UCd2O5 in C2/c, (100) face, top layer O, then Cd, from the bulk band edges by hybrid DFT (HSE06) => surface ionisation energy 7.25 eV
PdCaBa3O6 in R-3c, (10-11) face, top layer Ba, then O, from the bulk band edges by DFT (r2SCAN) => surface ionisation energy 4.06 eV
Al2CaSe4 in I422, (100) face, 11.2 Å film by mTASK => surface ionisation energy 6.60 eV
YOF in Pnma, (101) face, top layer F (out of YF), then Y (out of YF) and O, from the bulk band edges by DFT (r2SCAN) => surface ionisation energy 6.01 eV
InCdPSe, film, in (11-20) orientation,, about 8 Å thick (on the ordered crystal's own axes) by HISS => ionisation energy 6.25 eV
chalcopyrite ZnSnN2 in I-42d, (101) surface, ending in half a plane of N over Zn, N and Sn, from the bulk band edges by hybrid DFT (HSE06) => surface ionisation energy 6.35 eV
Nb6Mg3O11 in P-3m1, (10-10) face, top layer a half layer of O, then MgO, from the bulk band edges by DFT (r2SCAN) => surface ionisation energy 3.96 eV
IrInLaO6 in P-31c, (10-10) face, top layer In (out of InIrO2), then 2 O, IrO2 (out of InIrO2), 2 O, 2 La, 2 O and InIrO2, from the bulk band edges by hybrid DFT (HSE06) => surface ionisation energy 6.24 eV
Cs2HgSnTe4 in I-42m, (100) surface, 13.5 Å film by DFT-PBEsol => surface ionisation energy 5.05 eV
MnLi2TeO6 in C2, (100) face, 4.7 Å film by DFT-PBEsol => surface ionisation energy 5.08 eV
RuNaRb2F6 in Fm-3m, (110) face, 9.0 Å film by r²SCAN+D3(BJ) => surface ionisation energy 4.38 eV
C4H14Br4N2Pb in P-1, (001) face, top layer a half layer of Pb, then 2 Br, 2 H, 2 H and 2 N, from the bulk band edges by r²SCAN+rVV10 => surface ionisation energy 5.21 eV